With MACE-MPA-0 (machine-learned potential), we obtain for the barium lanthanum yttrium carbide Ba8LaYC10 [P4] (remark: doubtful: it relaxed to a cell whose proportions differ from the given one's by over 8%) a cell volume V of 493.2 Å³, a number of formula units Z of 1 and a volume per atom of 24.66 Å³.
With PET-MAD-S 1.6 (machine-learned potential), we obtain for Sc4AlBN6 [P3m1] a cell volume V of 149.7 Å³ and a number of atoms in the cell of 12.
Calculations on the cesium nitride CsN5 [I4cm] with HSE06 hybrid DFT yield a cell volume V (24 atoms) of 448.3 Å³.
With DFT (PBEsol), we obtain for Hf3CN2 [I4/mmm] a cell volume V (Z = 2) of 139.5 Å³.
With r2SCAN meta-GGA, we obtain for Na2Ta3B8 [R-3m] a cell volume V (hexagonal axes, 39 atoms) of 431.0 Å³ and a volume per atom of 11.05 Å³.
With r2SCAN meta-GGA, we obtain for Ga3AlAs2Bi2 [Cm] a cell volume V of 433.8 Å³ and a number of formula units Z of 2.
Calculations on AlGa3SiO8 [Cm] with MACE-MPA-0 (machine-learned potential) yield a cell volume V (Z = 2) of 273.6 Å³.
Calculations on 1T-CoTe2 with r²SCAN+rVV10 yield a cell volume V (Z = 1) of 67.41 Å³.
With r²SCAN+U, we obtain for Co3TeO8 [P6_3mc] a cell volume V of 245.0 Å³ and a number of formula units Z of 2.
With r2SCAN meta-GGA, we obtain for intermetallic YPb3 [Pm-3m] a cell volume V (Z = 1) of 114.8 Å³.
With DFT (PBE), we obtain for intermetallic LaRu [Pm-3m] a cell volume V (Z = 1) of 45.18 Å³.
With r2SCAN meta-GGA, we obtain for Ga4OSe4 [Cm] a cell volume V (Z = 2) of 434.9 Å³.
Calculations on the lithium aluminum selenide LiAlSe2 [Pna2_1] with SevenNet-l3i5+D3(BJ) (machine-learned potential) yield a cell volume V of 362.1 Å³, a number of formula units Z of 4 and a volume per atom of 22.63 Å³.
With r²SCAN+rVV10, we obtain for intermetallic Ra3In2Bi4 [C2/m] a cell volume V (Z = 2) of 731.5 Å³.
With r2SCAN meta-GGA, we obtain for Ba3In2As2P2 [C2] a cell volume V of 1136 Å³ and a number of atoms in the cell of 36.
Calculations on the lanthanum cobalt lead silicide LaCoPb2Si [Fmm2] with DFT (PBEsol) yield a cell volume V (Z = 4) of 445.9 Å³.
Calculations on intermetallic Pt2AuZn6 [C2/m] with r2SCAN meta-GGA yield a cell volume V (18 atoms) of 259.5 Å³ and a volume per atom of 14.42 Å³.
Calculations on the lithium plutonium sulfide Li3PuS4 [P2/c] with r2SCAN meta-GGA yield a cell volume V of 301.9 Å³, a number of atoms in the cell of 16 and a volume per atom of 18.87 Å³.
Calculations on intermetallic ZrNb2V3Ir2 [C2] with r2SCAN meta-GGA yield a cell volume V (16 atoms) of 251.7 Å³ and a volume per atom of 15.73 Å³.
With r2SCAN meta-GGA, we obtain for rutile RhO2 a cell volume V (6 atoms) of 62.40 Å³.
With DFT (PBE), we obtain for Al4PAs2Sb [Pmm2] a cell volume V of 194.6 Å³ and a number of atoms in the cell of 8.
With r²SCAN+rVV10+SOC, we obtain for Sn3TeS3Se2 [P3m1] a cell volume V (Z = 1) of 230.8 Å³.
With r²SCAN+U, we obtain for MnCrRuO6 [P42nm] a cell volume V (Z = 2) of 178.4 Å³.
With PET-OMat-S+D3(BJ) (machine-learned potential), we obtain for the potassium palladium carbide K2PdC2 [P-3m1] a cell volume V (Z = 1) of 117.6 Å³ and a volume per atom of 23.51 Å³.